DFT results

Q: What does PBEsol give for Sc2ZnB6 (No. 191)?
A: The conventional cell volume (Z = 1) is 85.32 Å³.

Q: What does PBEsol give for Ge$_{2}$N$_{2}$O (Cmc2$_{1}$)?
A: The conventional cell volume is 277.0 Å³, the number of atoms in the cell is 20 and the volume per atom is 13.85 Å³.

Task: estimate the mBEEF result for BaSrSn2N4 (I-4).
Answer: cell volume 289.4 Å³ and number of formula units Z 2

Q: What does r²SCAN give for SrLaC$_{4}$ (C2/m)?
A: The cell volume V (Z = 2) is 214.6 Å³.

Q: What does HSE06 give for MgHg$_{2}$MnTe$_{4}$ (P$\bar{4}$m2)?
A: The volume of the unit cell (8 atoms) is 273.9 Å³.

Task: estimate the PBE result for BaAl2PbO6 (P4/mmm).
Answer: unit cell volume (Z = 1) 115.8 Å³

Task: estimate the PBEsol result for In$_{4}$NP$_{3}$ (P$\bar{4}$m2).
Answer: volume of the unit cell 179.8 Å³, number of formula units Z 1 and volume per atom 22.47 Å³

Q: What does GFN1-xTB (tight binding) give for CoNiSi$_{2}$ (Pmn2$_{1}$)?
A: The volume of the unit cell is 208.4 Å³ and the number of atoms in the cell is 16.

Task: estimate the HISS+SOC result for PtN2 (Pa-3).
Answer: unit cell volume 107.7 Å³ and number of formula units Z 4

Q: What does PBEsol give for SrCu4Ge3 (P4/mmm)?
A: The unit cell volume (8 atoms) is 133.1 Å³ and the volume per atom is 16.63 Å³.

Q: What does PBE+D3 give for Cd2STe (P-4m2)?
A: The volume of the unit cell is 119.1 Å³, the number of formula units Z is 1 and the volume per atom is 29.77 Å³.

Task: estimate the r²SCAN result for Li$_{2}$BaMg(PO$_{4}$)$_{2}$ (P$\bar{3}$).
Answer: unit cell volume 155.1 Å³ and number of atoms in the cell 14

Q: What does MACE-MPA-0 (machine-learned potential) give for stannite Cu2MnSnS4 (I-42m)?
A: The unit cell volume is 329.5 Å³, the number of atoms in the cell is 16 and the volume per atom is 20.60 Å³.

Q: What does PBEsol give for Ruddlesden-Popper Sr$_{2}$HfO$_{4}$?
A: The unit cell volume (14 atoms) is 209.8 Å³.

Q: What does PBEsol+D3(BJ) give for Sr$_{2}$AuP (R$\bar{3}$m)?
A: The volume of the unit cell (hexagonal axes) is 343.6 Å³ and the number of atoms in the cell is 12.

Q: What does r²SCAN give for YInAl$_{2}$ (P4/mmm)?
A: The unit-cell volume is 83.52 Å³ and the number of atoms in the cell is 4.

Task: estimate the PBE result for Pb5S2I6 (C2/m).
Answer: cell volume 1015 Å³ and number of atoms in the cell 26

Q: What does TPSS give for CaZrP2 (R-3m)?
A: The unit cell volume (hexagonal axes, Z = 3) is 254.8 Å³.

Q: What does r²SCAN+U give for Li$_{4}$FeP$_{6}$O$_{18}$ (P1)?
A: The unit cell volume (29 atoms) is 368.0 Å³ and the volume per atom is 12.69 Å³.

Q: What does PBEsol give for GaAlBP$_{3}$ (P3m1)?
A: The volume of the unit cell (6 atoms) is 103.8 Å³ and the volume per atom is 17.29 Å³.

Q: What does BEEF-vdW give for NaSr$_{3}$SbO$_{6}$ (R$\bar{3}$c)?
A: The unit cell volume (hexagonal axes, Z = 6) is 1004 Å³.

Task: estimate the PET-OMat-S (machine-learned potential) result for lacunar spinel V$_{4}$GeSe$_{8}$.
Answer: cell volume (Z = 4) 1078 Å³ and volume per atom 20.73 Å³

Q: What does HSE06 give for AuCd-type MoPt?
A: The unit cell volume is 59.58 Å³, the number of formula units Z is 2 and the volume per atom is 14.90 Å³.

Task: estimate the PET-OMAD-S (machine-learned potential) result for Ti4ZnSnN2 (P-6m2).
Answer: unit cell volume 106.6 Å³ and number of atoms in the cell 8